When Ba<sub>3</sub>BiN (space group P6<sub>3</sub>/mmc) (temperature: 900, bands: hse06, carriers: holes, doping: 19) is calculated with perturbation theory (r2SCAN), the optical dielectric constant (AMSET input) is 9.6.

When monoclinic YTaO<sub>4</sub>(001)/rhombohedral CdCN<sub>2</sub>(01-12) is calculated with r2SCAN+rVV10, the ideal work of separation (W<sub>sep</sub>) is 1.00 J/m^2, the shortest nearest-neighbour distance across the interface is 2.31 angstrom and the interface dipole potential step ΔV is 0.346 eV.

We ran r2SCAN+rVV10 on Rb<sub>3</sub>GaSb<sub>2</sub> (space group Ibam) and found that its bulk-to-shear modulus ratio is 1.78, its compressional wave velocity is 2.57 km/s, its sound velocity v<sub>T</sub> (shear mode) is 1.46 km/s, its Debye sound velocity v<sub>D</sub> is 1.62 km/s, its θ<sub>Debye</sub> is 141 K and its theoretical minimum κ<sub>L</sub> is 0.26 W/mK.

We ran r2SCAN on Ca<sub>3</sub>ZnAl<sub>3</sub>Si<sub>2</sub> (space group P-62m) and found that its (ρλ)_max (worst transport axis) is 26.6 ×10⁻¹⁶ Ω m².

When a K monovacancy (V<sub>K</sub>) in KScO<sub>2</sub> (space group R-3m) is calculated with r2SCAN with HSE06 band edges (remark: further charges may be stable), the zero-phonon line energy E<sub>ZPL</sub> for capture of an electron by the defect with charge 0 is 4.57 eV, the relaxation energy for electron capture in charge state 0 is 1.08 eV, the mean phonon energy ħω for electron capture at q = 0 is 57 meV, the lower bound on the Huang–Rhys factor S for electron capture in charge state 0 is 18.9, the classical NMP barrier (e⁻ capture, initial charge state 0) is 2.80 eV and the E<sub>em</sub> (radiative e⁻ capture, initial charge 0) is 3.48 eV.

When Ti<sub>2</sub>S<sub>3</sub> (space group P6<sub>3</sub>/mmc) is calculated with r2SCAN+rVV10, the barrier height for layer gliding is 2.81 meV Å⁻² and the energy barrier for interlayer sliding at the more resistant gap if two exist is 2.81 meV Å⁻².

When tetragonal Ba<sub>4</sub>Sb<sub>2</sub>O(101) grown on trigonal CaMg<sub>2</sub>Bi<sub>2</sub>(0001) is calculated with r2SCAN+rVV10 with HSE06 band edges, the CBO (film − the substrate) is -0.22 eV.

We ran HSE06 on ordered Ta<sub>0.75</sub>Nb<sub>0.25</sub>W (space group P4/mmm) (remark: without LO-TO splitting) and found that its highest-frequency Γ mode without LO–TO splitting is 248 cm^-1.

We ran HSE06 on a neutral W monovacancy (V<sub>W</sub>) (6-fold site) in TaW<sub>2</sub>MoAs<sub>6</sub> (space group Cm) (simulation box of 30 atoms) and found that its density of states N(E) averaged over approximately E<sub>F</sub> ± 0.4 eV is 0.308 states/eV per atom.

We ran r2SCAN on Ce3PuO8 (space group R-3m) and found that its magnetic moment is 0.00 μB per atom.

We ran r2SCAN on YbRu<sub>2</sub>Al<sub>10</sub> (space group Cmcm) and found that its occupation n_5d per Yb atom is 2.2, its occupied Yb 5d band centre relative to E<sub>F</sub> is -3.25 eV, its occupation n_4f per Yb atom is 13.7, its occupied Yb 4f band centre relative to E<sub>F</sub> is -0.37 eV, its occupation n_4d per Ru atom is 7.7 and its occupied Ru 4d band centre relative to E<sub>F</sub> is -2.70 eV.

We ran r2SCAN on SrV<sub>2</sub>O<sub>6</sub> (space group C2/c) and found that its electron–LO-phonon coupling constant α<sub>e</sub> is 6.37, its hole–LO-phonon Fröhlich coupling α<sub>h</sub> is 9.35 and its effective LO phonon energy ħω_LO is 55 meV.